Calculated properties

Formula & Symmetry & System & experiment & Functional & Surface electron affinity χ [eV] \\
\hline
Ag2SiTe3 & Cc & (11-1) surface, ending in Te over Te and Si, from the bulk band edges & - & r²SCAN+rVV10 & 4.24 \\
monoclinic C₈HN₄O₂Rb & P2₁/c & (001) slab, terminated by N over C, from the bulk band edges & - & r²SCAN+rVV10 & 5.12 \\
orthorhombic Ba₂Ge₂Te₅ & Pna2₁ & (100) slab, terminated by 2 Te over Ba, from the bulk band edges & - & r²SCAN+rVV10 & 3.43 \\
V2O5 & Fdd2 & (110) surface, ending in O over O and V, from the bulk band edges & V2O5 (Pmmn): surface electron affinity = 6.46 eV & r2SCAN meta-GGA & 5.79 \\
Cd5S3Te2 & Imm2 & (100) surface, 8.6 Å film & - & GGA-PBEsol & 4.11 \\
orthorhombic Cu₂BaTe₂ & Pnma & (100) slab, terminated by Ba over Te, from the bulk band edges & - & HSE06 hybrid DFT & 2.61 \\
tetragonal CuSrSF & P4/nmm & (100) slab, terminated by CuSrSF over CuSrSF, from the bulk band edges & - & HSE06 hybrid DFT & 1.27 \\
triclinic Sc₅Cu₅O₁₃ & P1 & (211) slab, terminated by O over O and 3 O, from the bulk band edges & - & HSE06 hybrid DFT & 4.91 \\
CaNb2O6 & Pbcn & (010) surface, ending in 2 O over 2 O and 2 O, from the bulk band edges & - & HSE06 hybrid DFT & 3.32 \\
orthorhombic SnBa₂ & Pnma & (100) slab, terminated by Ba over Ba, from the bulk band edges & - & r2SCAN meta-GGA & 1.63 \\
cubic Na₂KSb & Fm3̄m & (110) slab, film 8.2 angstroms in thickness & Na2KSb (cubic, Fm-3m): surface electron affinity = 1 eV (p-type photocathode) & HSE06 hybrid DFT & 2.82 \\
monoclinic SnPb₅S₆ & C2/m & (010) slab, film 12.5 angstroms in thickness & - & DFT-LDA & 3.67 \\